{"compound": "Ga2 In1 N6 Sc3", "space_group": "#15", "method": "PBEsol", "cell volume (Z = 4) [Å³]": 522.1}
{"compound": "C1 S1 Sb2", "space_group": "#160", "method": "PET-MAD-S 1.6 (machine-learned potential)", "conventional cell volume (hexagonal axes) [Å³]": 246.1, "number of formula units Z": 3}
{"compound": "tungsten (W)", "space_group": "#229", "method": "LDA", "unit-cell volume (2 atoms) [Å³]": 30.87}
{"compound": "Hf1 O2 Sr1", "space_group": "#160", "method": "vdW-DF-C09", "volume of the conventional unit cell (hexagonal axes, Z = 3) [Å³]": 218.0, "volume per atom [Å³]": 18.17}
{"compound": "Pb2 Se1 Sn2 Te3", "space_group": "#65", "method": "MACE-MPA-0 (machine-learned potential)", "unit cell volume [Å³]": 526.1, "number of formula units Z": 2}
{"compound": "Sc4AlN4", "space_group": "I4/mmm", "method": "PBEsol", "cell volume V [Å³]": 210.4, "number of formula units Z": 2}
{"compound": "N1 Tl1 Yb3", "space_group": "#221", "method": "r²SCAN", "cell volume (Z = 1) [Å³]": 110.2}
{"compound": "RbMn3F10", "space_group": "Pmma", "method": "PBE+U", "volume of the unit cell (Z = 2) [Å³]": 394.2}
{"compound": "Al2 Cu1 Ni1", "space_group": "#10", "method": "EAM (force field)", "remark": "doubtful: it relaxed to a cell whose proportions differ from the given one's by over 8%", "cell volume V (Z = 1) [Å³]": 56.67}
{"compound": "Nb3 Ni4 Si4 W1", "space_group": "#6", "method": "LDA", "unit cell volume (Z = 1) [Å³]": 153.5}
{"compound": "ordered Ta₀.₅Nb₀.₅N", "space_group": "#187", "method": "PET-MAD-S 1.6 (machine-learned potential)", "unit cell volume [Å³]": 43.28, "number of atoms in the cell": 4, "volume per atom [Å³]": 10.82}
{"compound": "ordered Ge₀.₁₂₅Si₀.₈₇₅", "space_group": "#115", "method": "PET-OMAD-S (machine-learned potential)", "cell volume (8 atoms) [Å³]": 162.6}
{"compound": "MgMnTeO6", "space_group": "P312", "method": "r²SCAN+U", "cell volume (9 atoms) [Å³]": 97.02, "volume per atom [Å³]": 10.78}
{"compound": "Er2 S5 Ti1", "space_group": "#11", "method": "r²SCAN+rVV10", "volume of the unit cell [Å³]": 335.5, "number of formula units Z": 2, "volume per atom [Å³]": 20.97}
{"compound": "Cr1 Mo8 W1", "space_group": "#2", "method": "HSE06", "cell volume V [Å³]": 150.8, "number of atoms in the cell": 10, "volume per atom [Å³]": 15.08}
{"compound": "Ba4 Fe1 O12 Sb2 Sr1", "space_group": "#41", "method": "r²SCAN+U", "volume of the conventional unit cell (Z = 4) [Å³]": 1186}